{"formula": "NiBO2", "sg": "#122", "xc": "r2SCAN+U", "enthalpy of formation [eV per atom]": -1.6}
{"formula": "Sr3ZnAl3", "sg": "C2/m", "xc": "r2SCAN", "absorption cross section per unit volume of a small sphere in water from 400 to 700 nm [μm²/μm³]": 22, "absorption cross section per unit volume of a small sphere in water from 700 to 1350 nm [μm²/μm³]": 6.6}
{"formula": "Ba3In2(PO4)4", "sg": "#14", "case": "temperature: 600 K", "xc": "r2SCAN", "phonon frequency below which 50% of the heat is carried for a grain size of 100 nm [cm⁻¹]": 42, "phonon frequency below which 90% of the heat is carried for a grain size of 100 nm [cm⁻¹]": 207}
{"formula": "Fr2MoOI5", "sg": "#107", "case": "[110] axis strained by -4.5%, remaining dimensions unchanged", "xc": "HSE06", "remark": "not the ground state", "avg. NN distance rNN [Å]": 2.839, "distance from francium to the closest atom in its first coordination shell [Å]": 4.067, "maximum first-shell bond length around francium [Å]": 4.210}
{"formula": "Ag2Al2TeSe3", "sg": "C2", "xc": "r2SCAN+rVV10", "calculated density [g/cm3]": 5.13, "formation energy with respect to competing phases [meV atom⁻¹]": 29, "E_coh [eV per atom]": 3.68}
{"formula": "EuSi2 on 4H-SiC(000-1)", "xc": "r2SCAN", "interfacial energy σ [J/m^2]": 1.87}
{"formula": "W(100) (Im-3m)/cubic SrSe(100)", "xc": "r2SCAN+rVV10", "minimum interfacial distance [Å]": 2.81, "interfacial dipole shift [eV]": 2.34}
{"formula": "sodium thallium lanthanum chloride NaTlLaCl5", "sg": "#15", "xc": "r2SCAN+rVV10", "Vzz(La) [×10²¹ V/m²]": 7.88, "asymmetry parameter η of the La EFG tensor": 0.91, "La NQCC (absolute value) [MHz]": 39.3, "frequency of the uppermost La NQR line [MHz]": 7.66}
{"formula": "hafnium zirconium nitride HfZr2N", "sg": "#71", "xc": "r2SCAN", "mean Bader atomic volume of hafnium [Å3]": 22.3, "mean Bader atomic volume of zirconium [Å3]": 18.9, "mean Bader atomic volume of nitrogen [Å3]": 12.4}
{"formula": "FePd3 intermetallic", "sg": "#194", "case": "Cu replacing Fe, site fraction 1/6", "xc": "HSE06", "remark": "doubtful: it includes the strain energy of another functional's geometry", "substitution energy E_sub [eV]": 1.0}
{"formula": "rubidium lanthanum actinium sulfide Rb3LaAc2S6", "sg": "#12", "xc": "r2SCAN+rVV10 shifted to the HSE06 gap", "optical absorption edge at 1 μm⁻¹ (direct transitions only) [eV]": 3.78, "calculated absorption edge offset above Eg [eV]": 0.14, "optical absorption edge at 10 μm⁻¹ (direct transitions only) [eV]": 3.93, "absorption coefficient at 589 nm from direct transitions [per μm]": 0.00, "ideal solar cell efficiency for a 0.5 μm thick absorber with direct absorption only [%]": 0.3}
{"formula": "magnesium hafnium oxide Mg6HfO8", "sg": "#225", "xc": "r2SCAN", "maximum polar-mode LO frequency ωLO [cm⁻¹]": 698}